We ran r2SCAN meta-GGA on ScZrCoZn (#216) and found that its energy above hull is 55 meV/atom, its cohesive energy is 4.29 eV/atom, its states at Fermi level is 0.59 per eV per atom, its unenhanced Sommerfeld coefficient is 5.52 mJ/(mol K²) and its density is 6.24 g/cm³.
When Sc₃Au₂Zn₄ (#12) is calculated with r2SCAN meta-GGA, the energy above hull is 2 meV/atom, the cohesive energy is 3.34 eV/atom, the states at Fermi level is 0.47 per eV per atom, the unenhanced Sommerfeld coefficient is 9.99 mJ/(mol K²), the density is 8.30 g/cm³ and the formation energy with spin-orbit coupling is -0.600 eV/atom.
When Rb₂Tl₂Te₃ (#12) is calculated with r2SCAN+rVV10, the energy above hull is 59 meV/atom, the cohesive energy is 2.66 eV/atom, the states at Fermi level is 0.02 per eV per atom, the unenhanced Sommerfeld coefficient is 0.35 mJ/(mol K²), the density is 5.30 g/cm³ and the formation energy with spin-orbit coupling is -0.665 eV/atom.
When MnIrPtAl (#119) is calculated with r2SCAN meta-GGA, the energy above hull is 72 meV/atom, the cohesive energy is 5.73 eV/atom, the states at Fermi level is 0.20 per eV per atom, the unenhanced Sommerfeld coefficient is 1.84 mJ/(mol K²), the density is 13.8 g/cm³ and the formation energy with spin-orbit coupling is -0.806 eV/atom.
When Ti₅Zn₂C₃ (#166) is calculated with r2SCAN meta-GGA, the energy above hull is 44 meV/atom, the cohesive energy is 5.63 eV/atom, the states at Fermi level is 0.39 per eV per atom, the unenhanced Sommerfeld coefficient is 9.2 mJ/(mol K²) and the density is 5.18 g/cm³.
When La₃Ni₂Ge₄ (#12) is calculated with r2SCAN meta-GGA, the energy above hull is 0.0 meV/atom, the cohesive energy is 4.92 eV/atom, the states at Fermi level is 0.57 per eV per atom, the unenhanced Sommerfeld coefficient is 12.15 mJ/(mol K²) and the density is 6.90 g/cm³.
When Co₃Ni₂ (#166) is calculated with r2SCAN meta-GGA, the energy above hull is 37 meV/atom, the cohesive energy is 4.68 eV/atom, the states at Fermi level is 0.79 per eV per atom, the unenhanced Sommerfeld coefficient is 9.35 mJ/(mol K²) and the density is 9.20 g/cm³.
When Cs₃In₂H₄ (#15) is calculated with r2SCAN+rVV10, the energy above hull is 72 meV/atom, the cohesive energy is 2.10 eV/atom, the states at Fermi level is 0.18 per eV per atom, the unenhanced Sommerfeld coefficient is 3.87 mJ/(mol K²) and the density is 3.86 g/cm³.
When BaCo₂B₂ (#139) is calculated with r2SCAN meta-GGA, the energy above hull is 12 meV/atom, the cohesive energy is 5.00 eV/atom, the states at Fermi level is 0.34 per eV per atom, the unenhanced Sommerfeld coefficient is 3.95 mJ/(mol K²) and the density is 6.16 g/cm³.
When Sr₁₁Mg₂Si₁₀ (#12) is calculated with r2SCAN meta-GGA, the energy above hull is 6 meV/atom, the cohesive energy is 3.55 eV/atom, the states at Fermi level is 0.14 per eV per atom, the unenhanced Sommerfeld coefficient is 7.8 mJ/(mol K²) and the density is 3.33 g/cm³.
We ran r2SCAN meta-GGA on ordered Ag₇In₀.₅Al₀.₅ (#38) and found that its energy above hull is 27 meV/atom, its cohesive energy is 2.89 eV/atom, its states at Fermi level is 0.27 per eV per atom, its unenhanced Sommerfeld coefficient is 5.20 mJ/(mol K²) and its density is 9.83 g/cm³.
We ran r2SCAN meta-GGA on Li₂CaGdF₈ (#82) and found that its energy above hull is 73 meV/atom, its cohesive energy is 4.88 eV/atom, its states at Fermi level is 0.67 per eV per atom, its unenhanced Sommerfeld coefficient is 19.0 mJ/(mol K²) and its density is 4.11 g/cm³.